DFT results

1. rhombohedral CaHgSe$_2$ (space group No. 166): DFT-r2SCAN reciprocal of the direction-averaged inverse hole effective mass 0.409 m_0